Simulation summary

At the r²SCAN level, Ni3Tl2Se4 (space group Fmmm) shows a mean phonon frequency of 135 cm-1, a Debye temperature of the mean phonon frequency of 259 K, a widest phonon gap of 20 cm-1, a zero point energy of 25.1 meV/atom and an isochoric specific heat at 298 K of 0.237 J/(g K). According to r²SCAN, GdP (space group Fm-3m) has a mean phonon frequency of 180 cm-1, a Debye temperature of the mean phonon frequency of 346 K, a widest phonon gap of 43 cm-1, a zero point energy of 33.5 meV/atom and an isochoric specific heat at 298 K of 0.246 J/(g K). At the r²SCAN level, Sn2Rh (space group I4/mcm) shows a mean phonon frequency (Rh) of 124 cm-1 and a mean phonon frequency (Sn) of 118 cm-1. At the r²SCAN level, NiSi2P3 (space group Imm2) shows a mean phonon frequency (Ni) of 197 cm-1, a mean phonon frequency (Si) of 346 cm-1 and a mean phonon frequency (P) of 326 cm-1. At the r²SCAN level, Mn13Y10C18 (space group I-43m) shows a mean phonon frequency (Y) of 176 cm-1, a mean phonon frequency (Mn) of 258 cm-1 and a mean phonon frequency (C) of 546 cm-1. According to r²SCAN, NiAs-type TiAs (space group P63/mmc) has a mean phonon frequency (Ti) of 212 cm-1 and a mean phonon frequency (As) of 185 cm-1. At the r²SCAN level, Ca2Ti7O16 (space group R-3) shows a mean phonon frequency (Ca) of 218 cm-1, a mean phonon frequency (Ti) of 298 cm-1 and a mean phonon frequency (O) of 449 cm-1. According to r²SCAN+rVV10, HfBa2Te2S2 (space group I4/mmm) has a mean phonon frequency (Ba) of 79 cm-1, a mean phonon frequency (Hf) of 111 cm-1, a mean phonon frequency (Te) of 91 cm-1 and a mean phonon frequency (S) of 222 cm-1. At the r²SCAN+rVV10 level, SnMn2S6 (space group C2/m) shows a mean phonon frequency (Mn) of 226 cm-1, a mean phonon frequency (Sn) of 140 cm-1 and a mean phonon frequency (S) of 253 cm-1. According to r²SCAN+U, Al2NiGeO6 (space group R3) has a mean phonon frequency (Ni) of 244 cm-1, a mean phonon frequency (Al) of 416 cm-1, a mean phonon frequency (Ge) of 291 cm-1 and a mean phonon frequency (O) of 522 cm-1. At the r²SCAN level, apatite Ca5P3O12F shows a mean phonon frequency (Ca) of 213 cm-1, a mean phonon frequency (P) of 649 cm-1, a mean phonon frequency (O) of 496 cm-1 and a mean phonon frequency (F) of 236 cm-1. According to r²SCAN, IrCuCaO5 (space group P1) has a mean phonon frequency of 339 cm-1, a Debye temperature of the mean phonon frequency of 651 K, a widest phonon gap of 11 cm-1, a zero point energy of 63.1 meV/atom and an isochoric specific heat at 298 K of 0.414 J/(g K). At the r²SCAN level, Rh3Er2Si (space group R-3m) shows a mean phonon frequency (Er) of 99 cm-1, a mean phonon frequency (Rh) of 148 cm-1 and a mean phonon frequency (Si) of 270 cm-1. At the r²SCAN+U level, glaserite-type Na3FeP2O8 shows a mean phonon frequency (Na) of 183 cm-1, a mean phonon frequency (Fe) of 248 cm-1, a mean phonon frequency (P) of 640 cm-1 and a mean phonon frequency (O) of 496 cm-1. At the r²SCAN+U level, CrMnCoO4 (space group P4122) shows a mean phonon frequency (Co) of 334 cm-1, a mean phonon frequency (Mn) of 216 cm-1, a mean phonon frequency (Cr) of 319 cm-1 and a mean phonon frequency (O) of 490 cm-1. According to r²SCAN+rVV10, YAgTeSe (space group Cmm2) has a mean phonon frequency (Ag) of 67 cm-1, a mean phonon frequency (Y) of 130 cm-1, a mean phonon frequency (Te) of 108 cm-1 and a mean phonon frequency (Se) of 130 cm-1. According to r²SCAN, K2AlF5·H2O (space group Cmcm) has a mean phonon frequency (K) of 124 cm-1, a mean phonon frequency (Al) of 460 cm-1, a mean phonon frequency (O) of 346 cm-1, a mean phonon frequency (H) of 1718 cm-1 and a mean phonon frequency (F) of 298 cm-1. At the r²SCAN level, CrCuBaSe3 (space group P21/m) shows a mean phonon frequency (Ba) of 85 cm-1, a mean phonon frequency (Cu) of 118 cm-1, a mean phonon frequency (Cr) of 202 cm-1 and a mean phonon frequency (Se) of 143 cm-1. At the r²SCAN level, SrZn2As2 (space group P-3m1) shows a mean phonon frequency (Sr) of 116 cm-1, a mean phonon frequency (Zn) of 127 cm-1 and a mean phonon frequency (As) of 159 cm-1. According to r²SCAN+U, CoFeO(PO4) (space group Pnma) has a mean phonon frequency (Co) of 205 cm-1, a mean phonon frequency (Fe) of 249 cm-1, a mean phonon frequency (P) of 645 cm-1 and a mean phonon frequency (O) of 498 cm-1. According to r²SCAN, DySCl (space group P21/c) has a mean phonon frequency (Dy) of 109 cm-1, a mean phonon frequency (S) of 248 cm-1 and a mean phonon frequency (Cl) of 162 cm-1. According to r²SCAN+rVV10, La2SrSe4 (space group I-42d) has a mean phonon frequency (Sr) of 118 cm-1, a mean phonon frequency (La) of 105 cm-1 and a mean phonon frequency (Se) of 131 cm-1. At the r²SCAN+rVV10 level, K3GeSe3 (space group C2/m) shows a mean phonon frequency (K) of 106 cm-1, a mean phonon frequency (Ge) of 204 cm-1 and a mean phonon frequency (Se) of 117 cm-1. According to r²SCAN+U+rVV10, C4H8MnN2O6 (space group C2/c) has a mean phonon frequency (N) of 650 cm-1, a mean phonon frequency (H) of 1676 cm-1, a mean phonon frequency (Mn) of 189 cm-1, a mean phonon frequency (C) of 904 cm-1 and a mean phonon frequency (O) of 463 cm-1.